DFT results

At the r2SCAN+rVV10 level, PdY7Br12 (space group R-3) shows an in-plane (ab) electron effective mass of 1.3 m_e and a m_e*[001] of 1.8 m_e. At the r2SCAN shifted to the HSE06 gap level, Cu2SrGeSe4 (space group Ama2) shows a calculated absorption onset energy minus bandgap of 0.20 eV, a direct absorption edge (α = 10 μm⁻¹) of 2.41 eV, a coefficient of direct absorption for 589 nm light of 3.1 per μm and a photovoltaic efficiency limit of a 0.5 μm film from direct optical transitions of 21.4 %.